[r2SCAN+SOC] ZnGa2TeSe3 (space group P1), electrons: 600 K Seebeck coefficient when doped to 1e+18 carriers per cubic centimeter = -429 μV/K, 600 K Seebeck coefficient when doped to 1e+19 carriers per cubic centimeter = -244 μV/K, 600 K Seebeck coefficient when doped to 1e+20 carriers per cubic centimeter = -108 μV/K
[HSE06+SOC] rhombohedral Sb2Se3 (space group R-3m), holes: 600 K Seebeck coefficient when doped to 1e+18 carriers per cubic centimeter = 143 μV/K, 600 K Seebeck coefficient when doped to 1e+19 carriers per cubic centimeter = 263 μV/K, 600 K Seebeck coefficient when doped to 1e+20 carriers per cubic centimeter = 182 μV/K
[r2SCAN+SOC] Sr3GaP3 (space group Cmce), holes in the valence band (remark: The undoped crystal's own electrons and holes change the coefficient by 10 μV/K or more up to 10¹⁸ per cm³ at 900 K, and the second set's often at heavier doping and lower temperature too. Those values hang on the gap, and on giving electrons and holes the same relaxation time. r2SCAN usually makes a gap too narrow. HSE06 gives these bands a gap of 1.37 eV): 600 K Seebeck coefficient when doped to 1e+18 carriers per cubic centimeter = 631 μV/K, 600 K Seebeck coefficient when doped to 1e+19 carriers per cubic centimeter = 434 μV/K, 600 K Seebeck coefficient when doped to 1e+20 carriers per cubic centimeter = 251 μV/K, 600 K Seebeck coefficient when doped to 1e+21 carriers per cubic centimeter = 111 μV/K
[r2SCAN+SOC] Sr3ZnNb2O9 (space group P-3m1), holes: 600 K Seebeck coefficient when doped to 1e+18 carriers per cubic centimeter = 813 μV/K, 600 K Seebeck coefficient when doped to 1e+19 carriers per cubic centimeter = 615 μV/K, 600 K Seebeck coefficient when doped to 1e+20 carriers per cubic centimeter = 417 μV/K, 600 K Seebeck coefficient when doped to 1e+21 carriers per cubic centimeter = 220 μV/K
[r2SCAN+SOC] SrBiO3 (space group C2/c), holes in the valence band (remark: The undoped crystal's own electrons and holes change the coefficient by 10 μV/K or more up to 10¹⁸ per cm³ at 600 K and up to 10¹⁹ at 900 K, and the second set's often at heavier doping and lower temperature too. Those values, of which some even have their sign reversed, hang on the gap, and on giving electrons and holes the same relaxation time. r2SCAN usually makes a gap too narrow. HSE06 gives these bands a gap of 1.29 eV): 600 K Seebeck coefficient when doped to 1e+18 carriers per cubic centimeter = 717 μV/K, 600 K Seebeck coefficient when doped to 1e+19 carriers per cubic centimeter = 529 μV/K, 600 K Seebeck coefficient when doped to 1e+20 carriers per cubic centimeter = 331 μV/K, 600 K Seebeck coefficient when doped to 1e+21 carriers per cubic centimeter = 131 μV/K
[HSE06+SOC] SrAlB3O7 (space group Cmme), holes in the valence band: 600 K Seebeck coefficient when doped to 1e+18 carriers per cubic centimeter = 765 μV/K, 600 K Seebeck coefficient when doped to 1e+19 carriers per cubic centimeter = 566 μV/K, 600 K Seebeck coefficient when doped to 1e+20 carriers per cubic centimeter = 370 μV/K, 600 K Seebeck coefficient when doped to 1e+21 carriers per cubic centimeter = 186 μV/K
[r2SCAN+SOC] ordered Bi2Se0.5S2.5 (space group C2/m), holes in the valence band (remark: The undoped crystal's own electrons and holes change the coefficient by 10 μV/K or more up to 10¹⁸ per cm³ at 300 K, up to 10²⁰ at 600 K and up to 10²⁰ at 900 K, and the second set's often at heavier doping and lower temperature too. Those values, of which some even have their sign reversed, hang on the gap, and on giving electrons and holes the same relaxation time. r2SCAN usually makes a gap too narrow. HSE06 gives these bands a gap of 0.44 eV): 600 K Seebeck coefficient when doped to 1e+18 carriers per cubic centimeter = -200 μV/K, 600 K Seebeck coefficient when doped to 1e+19 carriers per cubic centimeter = -104 μV/K, 600 K Seebeck coefficient when doped to 1e+20 carriers per cubic centimeter = 286 μV/K, 600 K Seebeck coefficient when doped to 1e+21 carriers per cubic centimeter = 160 μV/K
[r2SCAN+SOC] ordered AgIn0.5Ga0.5O2 (space group P-3m1), holes in the valence band (remark: The undoped crystal's own electrons and holes change the coefficient by 10 μV/K or more up to 10¹⁸ per cm³ at 600 K and up to 10¹⁹ at 900 K, and the second set's often at heavier doping and lower temperature too. Those values, of which some even have their sign reversed, hang on the gap, and on giving electrons and holes the same relaxation time. r2SCAN usually makes a gap too narrow. HSE06 gives these bands a gap of 1.74 eV): 600 K Seebeck coefficient when doped to 1e+18 carriers per cubic centimeter = 803 μV/K, 600 K Seebeck coefficient when doped to 1e+19 carriers per cubic centimeter = 627 μV/K, 600 K Seebeck coefficient when doped to 1e+20 carriers per cubic centimeter = 429 μV/K, 600 K Seebeck coefficient when doped to 1e+21 carriers per cubic centimeter = 230 μV/K
[HSE06+SOC] Ge3As2Se6 (space group R-3m), holes in the valence band: 600 K Seebeck coefficient when doped to 1e+18 carriers per cubic centimeter = 344 μV/K, 600 K Seebeck coefficient when doped to 1e+19 carriers per cubic centimeter = 338 μV/K, 600 K Seebeck coefficient when doped to 1e+20 carriers per cubic centimeter = 158 μV/K
[r2SCAN+SOC] MgSnO3 (space group I4/mcm), electrons as charge carriers: 600 K Seebeck coefficient when doped to 1e+18 carriers per cubic centimeter = -412 μV/K, 600 K Seebeck coefficient when doped to 1e+19 carriers per cubic centimeter = -221 μV/K, 600 K Seebeck coefficient when doped to 1e+20 carriers per cubic centimeter = -74 μV/K
[r2SCAN+SOC] La2AgGaS5 (space group Cmc21), electrons: 600 K Seebeck coefficient when doped to 1e+18 carriers per cubic centimeter = -600 μV/K, 600 K Seebeck coefficient when doped to 1e+19 carriers per cubic centimeter = -402 μV/K, 600 K Seebeck coefficient when doped to 1e+20 carriers per cubic centimeter = -206 μV/K, 600 K Seebeck coefficient when doped to 1e+21 carriers per cubic centimeter = -50 μV/K
[HSE06+SOC] HfAuGa (space group P-6m2), holes in the valence band: 600 K Seebeck coefficient when doped to 1e+18 carriers per cubic centimeter = -17 μV/K, 600 K Seebeck coefficient when doped to 1e+19 carriers per cubic centimeter = -16 μV/K, 600 K Seebeck coefficient when doped to 1e+20 carriers per cubic centimeter = -15 μV/K, 600 K Seebeck coefficient when doped to 1e+21 carriers per cubic centimeter = 4 μV/K
[HSE06+SOC] half-Heusler FeZrTe, holes in the valence band: 600 K Seebeck coefficient when doped to 1e+18 carriers per cubic centimeter = 751 μV/K, 600 K Seebeck coefficient when doped to 1e+19 carriers per cubic centimeter = 553 μV/K, 600 K Seebeck coefficient when doped to 1e+20 carriers per cubic centimeter = 356 μV/K, 600 K Seebeck coefficient when doped to 1e+21 carriers per cubic centimeter = 171 μV/K
[HSE06+SOC] BaSn3O4 (space group P-62c), holes: 600 K Seebeck coefficient when doped to 1e+18 carriers per cubic centimeter = 645 μV/K, 600 K Seebeck coefficient when doped to 1e+19 carriers per cubic centimeter = 447 μV/K, 600 K Seebeck coefficient when doped to 1e+20 carriers per cubic centimeter = 252 μV/K, 600 K Seebeck coefficient when doped to 1e+21 carriers per cubic centimeter = 86 μV/K
[HSE06+SOC] scheelite-type AgTcO4 (space group I41/a), holes: 600 K Seebeck coefficient when doped to 1e+18 carriers per cubic centimeter = 823 μV/K, 600 K Seebeck coefficient when doped to 1e+19 carriers per cubic centimeter = 625 μV/K, 600 K Seebeck coefficient when doped to 1e+20 carriers per cubic centimeter = 426 μV/K, 600 K Seebeck coefficient when doped to 1e+21 carriers per cubic centimeter = 227 μV/K
[r2SCAN+SOC] monoclinic Cu2SiS3, holes in the valence band (remark: The undoped crystal's own electrons and holes change the coefficient by 10 μV/K or more up to 10¹⁹ per cm³ at 900 K, and the second set's often at heavier doping and lower temperature too. Those values hang on the gap, and on giving electrons and holes the same relaxation time. r2SCAN usually makes a gap too narrow. HSE06 gives these bands a gap of 1.75 eV): 600 K Seebeck coefficient when doped to 1e+18 carriers per cubic centimeter = 642 μV/K, 600 K Seebeck coefficient when doped to 1e+19 carriers per cubic centimeter = 445 μV/K, 600 K Seebeck coefficient when doped to 1e+20 carriers per cubic centimeter = 260 μV/K, 600 K Seebeck coefficient when doped to 1e+21 carriers per cubic centimeter = 134 μV/K
[r2SCAN+SOC] SrCaSn2O6 (space group Pmn21), electrons: 600 K Seebeck coefficient when doped to 1e+18 carriers per cubic centimeter = -464 μV/K, 600 K Seebeck coefficient when doped to 1e+19 carriers per cubic centimeter = -269 μV/K, 600 K Seebeck coefficient when doped to 1e+20 carriers per cubic centimeter = -104 μV/K
[HSE06+SOC] Ga4SnSb2Se (space group I-42m), holes: 600 K Seebeck coefficient when doped to 1e+18 carriers per cubic centimeter = 519 μV/K, 600 K Seebeck coefficient when doped to 1e+19 carriers per cubic centimeter = 331 μV/K, 600 K Seebeck coefficient when doped to 1e+20 carriers per cubic centimeter = 167 μV/K, 600 K Seebeck coefficient when doped to 1e+21 carriers per cubic centimeter = 72 μV/K
[HSE06+SOC] KPO2F2 (space group Pnma), holes in the valence band (remark: The holes are so heavy that they may hop rather than move in bands, which the calculation assumes): 600 K Seebeck coefficient when doped to 1e+18 carriers per cubic centimeter = 807 μV/K, 600 K Seebeck coefficient when doped to 1e+19 carriers per cubic centimeter = 609 μV/K, 600 K Seebeck coefficient when doped to 1e+20 carriers per cubic centimeter = 410 μV/K, 600 K Seebeck coefficient when doped to 1e+21 carriers per cubic centimeter = 209 μV/K
[r2SCAN+SOC] orthorhombic CsH2AsO4, holes in the valence band (remark: The holes are so heavy that they may hop rather than move in bands, which the calculation assumes): 600 K Seebeck coefficient when doped to 1e+18 carriers per cubic centimeter = 824 μV/K, 600 K Seebeck coefficient when doped to 1e+19 carriers per cubic centimeter = 626 μV/K, 600 K Seebeck coefficient when doped to 1e+20 carriers per cubic centimeter = 427 μV/K, 600 K Seebeck coefficient when doped to 1e+21 carriers per cubic centimeter = 229 μV/K
[HSE06+SOC] alpha-Zn2SiO4, holes in the valence band: 600 K Seebeck coefficient when doped to 1e+18 carriers per cubic centimeter = 768 μV/K, 600 K Seebeck coefficient when doped to 1e+19 carriers per cubic centimeter = 569 μV/K, 600 K Seebeck coefficient when doped to 1e+20 carriers per cubic centimeter = 372 μV/K, 600 K Seebeck coefficient when doped to 1e+21 carriers per cubic centimeter = 186 μV/K
[r2SCAN+SOC] Nb2Rh2InSb (space group I-42d), holes (remark: The undoped crystal's own electrons and holes change the coefficient by 10 μV/K or more up to 10¹⁸ per cm³ at 600 K and up to 10¹⁹ at 900 K, and the second set's often at heavier doping and lower temperature too. Those values hang on the gap, and on giving electrons and holes the same relaxation time. HSE06 gives these bands a gap of 0.82 eV): 600 K Seebeck coefficient when doped to 1e+18 carriers per cubic centimeter = 342 μV/K, 600 K Seebeck coefficient when doped to 1e+19 carriers per cubic centimeter = 338 μV/K, 600 K Seebeck coefficient when doped to 1e+20 carriers per cubic centimeter = 174 μV/K, 600 K Seebeck coefficient when doped to 1e+21 carriers per cubic centimeter = 67 μV/K
[r2SCAN+SOC] CsTeF5 (space group Pnma), holes in the valence band (remark: The holes are so heavy that they may hop rather than move in bands, which the calculation assumes): 600 K Seebeck coefficient when doped to 1e+18 carriers per cubic centimeter = 825 μV/K, 600 K Seebeck coefficient when doped to 1e+19 carriers per cubic centimeter = 626 μV/K, 600 K Seebeck coefficient when doped to 1e+20 carriers per cubic centimeter = 428 μV/K, 600 K Seebeck coefficient when doped to 1e+21 carriers per cubic centimeter = 229 μV/K
[HSE06+SOC] K2SnAs2S6 (space group P-3), holes: 600 K Seebeck coefficient when doped to 1e+18 carriers per cubic centimeter = 764 μV/K, 600 K Seebeck coefficient when doped to 1e+19 carriers per cubic centimeter = 566 μV/K, 600 K Seebeck coefficient when doped to 1e+20 carriers per cubic centimeter = 367 μV/K, 600 K Seebeck coefficient when doped to 1e+21 carriers per cubic centimeter = 168 μV/K
[r2SCAN+SOC] YAlGeO5 (space group Pbam), electrons as charge carriers: 600 K Seebeck coefficient when doped to 1e+18 carriers per cubic centimeter = -496 μV/K, 600 K Seebeck coefficient when doped to 1e+19 carriers per cubic centimeter = -301 μV/K, 600 K Seebeck coefficient when doped to 1e+20 carriers per cubic centimeter = -127 μV/K
[r2SCAN+SOC] soluble anhydrite (CaSO4) (space group P6_422), electrons as charge carriers: 600 K Seebeck coefficient when doped to 1e+18 carriers per cubic centimeter = -528 μV/K, 600 K Seebeck coefficient when doped to 1e+19 carriers per cubic centimeter = -332 μV/K, 600 K Seebeck coefficient when doped to 1e+20 carriers per cubic centimeter = -150 μV/K, 600 K Seebeck coefficient when doped to 1e+21 carriers per cubic centimeter = -42 μV/K
[HSE06+SOC] Ca4P2Te (space group I-42d), electrons as charge carriers: 600 K Seebeck coefficient when doped to 1e+18 carriers per cubic centimeter = -764 μV/K, 600 K Seebeck coefficient when doped to 1e+19 carriers per cubic centimeter = -566 μV/K, 600 K Seebeck coefficient when doped to 1e+20 carriers per cubic centimeter = -369 μV/K, 600 K Seebeck coefficient when doped to 1e+21 carriers per cubic centimeter = -180 μV/K
[HSE06+SOC] Ag2SnTeS2 (space group Cmc2_1), electrons as charge carriers: 600 K Seebeck coefficient when doped to 1e+18 carriers per cubic centimeter = -341 μV/K, 600 K Seebeck coefficient when doped to 1e+19 carriers per cubic centimeter = -162 μV/K, 600 K Seebeck coefficient when doped to 1e+20 carriers per cubic centimeter = -56 μV/K
[HSE06+SOC] Ti3SnO7 (space group P2_1/m), electrons as charge carriers: 600 K Seebeck coefficient when doped to 1e+18 carriers per cubic centimeter = -774 μV/K, 600 K Seebeck coefficient when doped to 1e+19 carriers per cubic centimeter = -576 μV/K, 600 K Seebeck coefficient when doped to 1e+20 carriers per cubic centimeter = -378 μV/K, 600 K Seebeck coefficient when doped to 1e+21 carriers per cubic centimeter = -183 μV/K
[r2SCAN+SOC] rocksalt RbF (space group Fm-3m), holes in the valence band: 600 K Seebeck coefficient when doped to 1e+18 carriers per cubic centimeter = 976 μV/K, 600 K Seebeck coefficient when doped to 1e+19 carriers per cubic centimeter = 778 μV/K, 600 K Seebeck coefficient when doped to 1e+20 carriers per cubic centimeter = 579 μV/K, 600 K Seebeck coefficient when doped to 1e+21 carriers per cubic centimeter = 381 μV/K
[HSE06+SOC] Sr2Si5N8 (space group Pmn21), holes: 600 K Seebeck coefficient when doped to 1e+18 carriers per cubic centimeter = 708 μV/K, 600 K Seebeck coefficient when doped to 1e+19 carriers per cubic centimeter = 510 μV/K, 600 K Seebeck coefficient when doped to 1e+20 carriers per cubic centimeter = 313 μV/K, 600 K Seebeck coefficient when doped to 1e+21 carriers per cubic centimeter = 134 μV/K
[HSE06+SOC] Zn3Al2Te6 (space group R3), holes in the valence band: 600 K Seebeck coefficient when doped to 1e+18 carriers per cubic centimeter = 597 μV/K, 600 K Seebeck coefficient when doped to 1e+19 carriers per cubic centimeter = 399 μV/K, 600 K Seebeck coefficient when doped to 1e+20 carriers per cubic centimeter = 207 μV/K, 600 K Seebeck coefficient when doped to 1e+21 carriers per cubic centimeter = 62 μV/K